First-principles data

N3Cl [Pbcm]
functional: HSE06+D3
net moment: 0.00 μB/formula unit

Fe6CoNi [Amm2, no. 38]
functional: SCAN
remark: another spin order may be lower
total spin moment: 18.93 μB/formula unit

Bi2OF4 [Cmcm, no. 63]
functional: r2SCAN meta-GGA
net moment per formula unit: 0.00 μB

Ni5CuSbSe2 [I-4m2, no. 119]
functional: r2SCAN meta-GGA
total spin moment: 0.00 μB per formula unit

MnNb4N5 [Cm, no. 8]
functional: r2SCAN meta-GGA
magnetic moment: 0.00 μB per formula unit

SnSiS4 [I-4]
functional: r2SCAN meta-GGA
total magnetic moment: 0.00 μB per formula unit

Hg8Cd7NbTe8Se8 [P1, no. 1]
functional: r2SCAN+rVV10
remark: the magnetic order is undecided
total spin moment: 2.40 μB per formula unit

MnPb [P2_13, no. 198]
functional: r2SCAN meta-GGA
remark: another spin order may be lower
total magnetic moment per formula unit: 3.95 μB

YNi12 [I4/mmm, no. 139]
functional: GGA-PBE
total magnetic moment: 5.63 μB/formula unit

Be4ZrN4 [P2/c, no. 13]
functional: r2SCAN meta-GGA
total spin moment per formula unit: 0.00 μB

YNi2O6 [P-31m, no. 162]
functional: r2SCAN meta-GGA
net magnetic moment: 1.00 μB per formula unit

IrCo2Cu2Al [Imm2, no. 44]
functional: r2SCAN meta-GGA
remark: another spin order may be lower
magnetic moment per formula unit: 4.23 μB

Mn2CoO3 [P-3m1]
functional: GGA-PBE
remark: other calculations of this phase find no net moment
magnetic moment: 11.42 μB/formula unit

MgTi2In4 [I4/mmm]
functional: r2SCAN meta-GGA
total spin moment: 0.00 μB/formula unit

As2Se2S [Cm, no. 8]
functional: vdW-DF3-opt2
net magnetic moment: 0.00 μB per formula unit

Cr2S3 [R-3, no. 148]
functional: DFT-LDA
magnetic moment: 0.01 μB/formula unit

Ba4Bi2O [I4mm, no. 107]
functional: r2SCAN+rVV10
total spin moment per formula unit: 0.00 μB

CoPdAs [P4/nmm, no. 129]
functional: r2SCAN meta-GGA
total magnetic moment per formula unit: 0.00 μB

Mo2Ag2CoAl3 [P4mm, no. 99]
functional: HISS
remark: another spin order may be lower
net moment: 4.16 μB/formula unit

RuV3O8 [Pmmm]
functional: r2SCAN meta-GGA
remark: doubtful; another spin order may be lower
total magnetic moment: 1.28 μB per formula unit

Mn3Ga4 [C2/m, no. 12]
functional: r2SCAN meta-GGA
remark: the magnetic order is undecided
magnetic moment: 0.00 μB/formula unit

CrTi5HfN7 [R3m, no. 160]
functional: r2SCAN meta-GGA
remark: another spin order may be lower
total magnetization per formula unit: 2.41 μ_B

MnNi2 [C2/m, no. 12]
functional: N12
magnetic moment per formula unit: 0.00 μB

SrSn2Se4 [Ama2, no. 40]
functional: r2SCAN meta-GGA
total magnetization per formula unit: 0.00 μ_B

TlAgCd2S4 [I-4, no. 82]
functional: GGA-PBEsol
total spin moment per formula unit: 0.00 μB

Th7In9 [Amm2, no. 38]
functional: r2SCAN meta-GGA
remark: the magnetic order is undecided
magnetic moment per formula unit: 0.00 μB

CuC4N2H4Cl2 [C2/m, no. 12]
functional: HSE06+D3(BJ)
remark: other calculations of this phase find no net moment
total spin moment per formula unit: 1.00 μB

CaCoSi2O6 pyroxene
functional: r2SCAN+U
magnetic moment: 0.00 μB per formula unit

YTi4N6 [Cmcm]
functional: r2SCAN meta-GGA
total magnetic moment per formula unit: 0.00 μB

Pb2AlBr7 [P1, no. 1]
functional: r2SCAN+rVV10
magnetic moment per formula unit: 0.00 μB

Cs2NaUCl6 [Fm-3m, no. 225]
functional: GGA-PBEsol
magnetic moment: 3.0 μB/formula unit

W2PtReS8 [P3m1, no. 156]
functional: r2SCAN+D3(BJ)
remark: another spin order may be lower
net magnetic moment: 0.92 μB/formula unit